Calculated properties

1. AlGeP (#156), vacant Al site, at (0, 0, 0), Wyckoff 1a: r2SCAN with HSE06 band edges (remark: further charges may be stable) ZPL energy for hole capture by the -1 charge state 0.74 eV, Franck–Condon relaxation energy on hole trapping by the -1 charge state 0.24 eV, mean phonon energy ħω for hole capture at q = -1 21 meV, lower bound on the Huang–Rhys factor S for hole capture in charge state -1 11.7, classical nonradiative hole-trapping barrier (defect charge -1 before capture) 0.25 eV, emission peak energy for radiative hole capture in charge state -1 0.49 eV
2. Zn2TeSe (#160), vacant Se site: r2SCAN+rVV10 with HSE06 band edges ZPL energy for hole capture by the +1 charge state 1.04 eV, mean phonon energy ħω for hole capture at q = +1 12 meV, classical nonradiative hole-trapping barrier (defect charge +1 before capture) 0.00 eV
3. ilmenite-type zinc metatitanate (#148), Zn self-interstitial: r2SCAN with HSE06 band edges (remark: further charges may be stable) ZPL energy for hole capture by the 0 charge state 3.88 eV, Franck–Condon relaxation energy on hole trapping by the 0 charge state 0.45 eV, mean phonon energy ħω for hole capture at q = 0 63 meV, emission peak energy for radiative hole capture in charge state 0 3.43 eV
4. beta-silicon nitride (#176), B substituting for N, Wyckoff position 2c at (1/3, 2/3, 0.25): r2SCAN with HSE06 band edges ZPL energy for hole capture by the -1 charge state 3.58 eV, Franck–Condon relaxation energy on hole trapping by the -1 charge state 0.95 eV, mean phonon energy ħω for hole capture at q = -1 76 meV, lower bound on the Huang–Rhys factor S for hole capture in charge state -1 12.5, classical nonradiative hole-trapping barrier (defect charge -1 before capture) 1.80 eV, emission peak energy for radiative hole capture in charge state -1 2.62 eV
5. TlAlGeS3 (#11), Mn substituting for Ge: r2SCAN with HSE06 band edges (remark: further charges may be stable) ZPL energy for hole capture by the -2 charge state 0.71 eV, Franck–Condon relaxation energy on hole trapping by the -2 charge state 0.35 eV, mean phonon energy ħω for hole capture at q = -2 19 meV, lower bound on the Huang–Rhys factor S for hole capture in charge state -2 18.4, classical nonradiative hole-trapping barrier (defect charge -2 before capture) 0.09 eV, emission peak energy for radiative hole capture in charge state -2 0.36 eV
6. cubic yttria, P substituting for O: r2SCAN with HSE06 band edges (remark: further charges may be stable) ZPL energy for hole capture by the -1 charge state 3.23 eV, Franck–Condon relaxation energy on hole trapping by the -1 charge state 0.93 eV, mean phonon energy ħω for hole capture at q = -1 52 meV, lower bound on the Huang–Rhys factor S for hole capture in charge state -1 17.8, classical nonradiative hole-trapping barrier (defect charge -1 before capture) 1.42 eV, emission peak energy for radiative hole capture in charge state -1 2.30 eV
7. La4Zr3O12 (P1), Cl on O's site, site 1a at 0.66 0.49 0.18: r2SCAN with HSE06 band edges ZPL energy for hole capture by the 0 charge state 4.27 eV, mean phonon energy ħω for hole capture at q = 0 45 meV, emission peak energy for radiative hole capture in charge state 0 3.08 eV
8. CaMgGe2O6 (#15), Sb substituting for Ge: r2SCAN with HSE06 band edges ZPL energy for hole capture by the 0 charge state 3.48 eV, Franck–Condon relaxation energy on hole trapping by the 0 charge state 1.49 eV, mean phonon energy ħω for hole capture at q = 0 60 meV, lower bound on the Huang–Rhys factor S for hole capture in charge state 0 24.9, classical nonradiative hole-trapping barrier (defect charge 0 before capture) 0.67 eV, emission peak energy for radiative hole capture in charge state 0 1.99 eV
9. aluminum nitride, O interstitial: r2SCAN with HSE06 band edges ZPL energy for hole capture by the -2 charge state 2.92 eV, Franck–Condon relaxation energy on hole trapping by the -2 charge state 1.26 eV, emission peak energy for radiative hole capture in charge state -2 1.66 eV, emission bandwidth at 300 K for hole capture by a center of charge -2 0.69 eV
10. Ruddlesden–Popper Ba3Zr2O7, N substituting for O, 8g site at (0, 0.5, 0.1): r2SCAN with HSE06 band edges ZPL (e⁻ capture at q = 0) 2.73 eV, E_rel (e⁻ capture at q = 0) 1.09 eV, ⟨ħω⟩ (e⁻ capture, initial q = 0) 52 meV, Huang–Rhys factor S (lower bound, electron capture, q = 0) 21.0, classical electron capture barrier ΔEb (initial charge 0) 0.61 eV, vertical emission energy for radiative electron capture by the 0 state 1.64 eV
11. Bi4V2O11 (P-1), Pb on Bi's site, site 2i at 0.26 0.09 0.35: r2SCAN with HSE06 band edges ZPL (e⁻ capture at q = 0) 2.43 eV, E_rel (e⁻ capture at q = 0) 0.93 eV, ⟨ħω⟩ (e⁻ capture, initial q = 0) 53 meV, Huang–Rhys factor S (lower bound, electron capture, q = 0) 17.5, classical electron capture barrier ΔEb (initial charge 0) 0.60 eV, vertical emission energy for radiative electron capture by the 0 state 1.50 eV
12. K2NiF4-type Ca2SiO4 (I4/mmm), N on O's site, site 4c at 0 0.5 0: r2SCAN with HSE06 band edges ZPL (e⁻ capture at q = 0) 3.84 eV
13. ZrP2O7 (Pnnm), Sc on Zr's site: r2SCAN with HSE06 band edges (remark: further charges may be stable; The perfect crystal gains by a distortion that a defect or a carrier set off in another calculation, so it is probably unstable at 0 K, and these numbers are for the undistorted form) ZPL (e⁻ capture at q = 0) 4.36 eV, E_rel (e⁻ capture at q = 0) 1.42 eV, ⟨ħω⟩ (e⁻ capture, initial q = 0) 92 meV, classical electron capture barrier ΔEb (initial charge 0) 1.51 eV, vertical emission energy for radiative electron capture by the 0 state 2.94 eV, full width at half maximum of the emission band at 300 K for electron capture at charge 0 0.88 eV
14. LiCaYBr6 (#163), Br self-interstitial: r2SCAN+rVV10 with HSE06 band edges ZPL (e⁻ capture at q = 0) 3.15 eV, E_rel (e⁻ capture at q = 0) 1.40 eV, ⟨ħω⟩ (e⁻ capture, initial q = 0) 21 meV, Huang–Rhys factor S (lower bound, electron capture, q = 0) 67.1, classical electron capture barrier ΔEb (initial charge 0) 0.55 eV, vertical emission energy for radiative electron capture by the 0 state 1.75 eV
15. β-silicon carbide, Sc substituting for Si: HSE06 (remark: further charges may be stable) ZPL (e⁻ capture at q = 0) 1.64 eV, E_rel (e⁻ capture at q = 0) 0.51 eV, ⟨ħω⟩ (e⁻ capture, initial q = 0) 77 meV, Huang–Rhys factor S (lower bound, electron capture, q = 0) 6.7, classical electron capture barrier ΔEb (initial charge 0) 0.62 eV, vertical emission energy for radiative electron capture by the 0 state 1.13 eV
16. sapphire (aluminum oxide), N substituting for O: HSE06 ZPL (e⁻ capture at q = 0) 5.12 eV, E_rel (e⁻ capture at q = 0) 1.62 eV, ⟨ħω⟩ (e⁻ capture, initial q = 0) 82 meV, Huang–Rhys factor S (lower bound, electron capture, q = 0) 19.8, classical electron capture barrier ΔEb (initial charge 0) 1.90 eV, vertical emission energy for radiative electron capture by the 0 state 3.51 eV
17. rhodium trifluoride (#167), Rh self-interstitial: r2SCAN with HSE06 band edges ZPL energy for hole capture by the 0 charge state 1.76 eV, Franck–Condon relaxation energy on hole trapping by the 0 charge state 0.34 eV, mean phonon energy ħω for hole capture at q = 0 37 meV, emission peak energy for radiative hole capture in charge state 0 1.42 eV
18. Cd3ZnO4 (#31), vacant Zn site: r2SCAN with HSE06 band edges (remark: further charges may be stable) ZPL energy for hole capture by the +1 charge state 0.71 eV, Franck–Condon relaxation energy on hole trapping by the +1 charge state 0.98 eV
19. BaGa2Ge2O8 (#14), K substituting for Ba: r2SCAN with HSE06 band edges (remark: further charges may be stable) ZPL (e⁻ capture at q = 0) 3.71 eV, E_rel (e⁻ capture at q = 0) 1.24 eV, ⟨ħω⟩ (e⁻ capture, initial q = 0) 58 meV, Huang–Rhys factor S (lower bound, electron capture, q = 0) 21.2, classical electron capture barrier ΔEb (initial charge 0) 1.24 eV, vertical emission energy for radiative electron capture by the 0 state 2.48 eV
20. MgHf2O5 (#63), Al substituting for Hf: r2SCAN with HSE06 band edges (remark: further charges may be stable) ZPL (e⁻ capture at q = 0) 5.02 eV, E_rel (e⁻ capture at q = 0) 1.88 eV, ⟨ħω⟩ (e⁻ capture, initial q = 0) 59 meV, Huang–Rhys factor S (lower bound, electron capture, q = 0) 31.6, classical electron capture barrier ΔEb (initial charge 0) 1.32 eV, vertical emission energy for radiative electron capture by the 0 state 3.15 eV
21. barium tetragermanate-type BaSi4O9 (#150), Si self-interstitial: r2SCAN with HSE06 band edges ZPL energy for hole capture by the +3 charge state 3.84 eV, Franck–Condon relaxation energy on hole trapping by the +3 charge state 2.57 eV, mean phonon energy ħω for hole capture at q = +3 62 meV, lower bound on the Huang–Rhys factor S for hole capture in charge state +3 41.7, emission peak energy for radiative hole capture in charge state +3 1.27 eV
22. AlTaO4 (Pbcn), interstitial H: r2SCAN with HSE06 band edges (remark: further charges may be stable) ZPL energy for hole capture by the 0 charge state 4.46 eV, Franck–Condon relaxation energy on hole trapping by the 0 charge state 0.89 eV, mean phonon energy ħω for hole capture at q = 0 93 meV, lower bound on the Huang–Rhys factor S for hole capture in charge state 0 9.6, classical nonradiative hole-trapping barrier (defect charge 0 before capture) 3.60 eV, emission peak energy for radiative hole capture in charge state 0 3.57 eV
23. BaSrMgSi2O7 (#4), Li substituting for Sr: r2SCAN with HSE06 band edges (remark: further charges may be stable) ZPL (e⁻ capture at q = 0) 4.51 eV, E_rel (e⁻ capture at q = 0) 1.32 eV, ⟨ħω⟩ (e⁻ capture, initial q = 0) 69 meV, Huang–Rhys factor S (lower bound, electron capture, q = 0) 19.0, classical electron capture barrier ΔEb (initial charge 0) 1.93 eV, vertical emission energy for radiative electron capture by the 0 state 3.19 eV
24. h-boron nitride (#194), As interstitial: HSE06 ZPL energy for hole capture by the -1 charge state 3.15 eV, Franck–Condon relaxation energy on hole trapping by the -1 charge state 0.69 eV, mean phonon energy ħω for hole capture at q = -1 99 meV, lower bound on the Huang–Rhys factor S for hole capture in charge state -1 7.0, classical nonradiative hole-trapping barrier (defect charge -1 before capture) 2.20 eV, emission peak energy for radiative hole capture in charge state -1 2.46 eV